* Pd₂Zn₃ in No. 166: MS-B86bl DOS near E_F (about ±0.2 eV) 0.202 states/eV per atom
* AgAu₃ in No. 25: r²SCAN DOS near E_F (about ±0.2 eV) 0.298 states/eV per atom, ⟨v_F⟩ 11.88 10⁵ m/s, unscreened plasma energy averaged over polarisation directions 8.423 eV, direction-averaged ρλ 9.289 10⁻¹⁶ Ω m²
* CuMg₄Rh in No. 97: OFR2 DOS near E_F (about ±0.2 eV) 0.241 states/eV per atom
* (010) NbTi₃ surface in No. 38, 4.7 Å film: r²SCAN DOS near E_F (about ±0.2 eV) 1.629 states/eV per atom
* CoNiAl2 in P4/mmm, on the lattice of CoNiZn2: LDA DOS near E_F (about ±0.2 eV) 0.732 states/eV per atom, ⟨v_F⟩ 3.442 10⁵ m/s, largest on-site spin moment 0.000 Bohr magnetons, spin polarisation of the electronic states near the Fermi level -4.62 %
* BaCu₂Mg in No. 166, on the lattice of BaMgAu2: LDA DOS near E_F (about ±0.2 eV) 0.552 states/eV per atom, ⟨v_F⟩ 5.343 10⁵ m/s
* (100) BCPdY surface in No. 129, 11.1 Å film: PBEsol DOS near E_F (about ±0.2 eV) 0.231 states/eV per atom
* Al₅AsN₂P₂ in No. 160, -3% uniaxial strain along [1-100]: PBEsol DOS near E_F (about ±0.2 eV) 0.085 states/eV per atom, total energy per atom referenced to zero strain 5.158 meV/atom, uniaxial stress σ (positive in tension) -3.457 GPa
* vanadium(IV) telluride in No. 160, at 0.5 GPa: MS-B86bl DOS near E_F (about ±0.2 eV) 0.314 states/eV per atom, ⟨v_F⟩ 2.070 10⁵ m/s, spin polarisation of the electronic states near the Fermi level 11.64 %, largest on-site spin moment 1.121 Bohr magnetons
* MoNi2Al in P4/mmm, (110) surface, 7.6 Å film: PBEsol DOS near E_F (about ±0.2 eV) 0.808 states/eV per atom
* NbSi₂Ti₂ in No. 127, -3% uniaxial strain along [110]: PBEsol DOS near E_F (about ±0.2 eV) 0.470 states/eV per atom, total energy per atom referenced to zero strain 12.80 meV/atom, uniaxial stress σ (positive in tension) -9.025 GPa
* TiAu2Zn in Fm-3m: r²SCAN-L DOS near E_F (about ±0.2 eV) 0.563 states/eV per atom, ⟨v_F⟩ 4.726 10⁵ m/s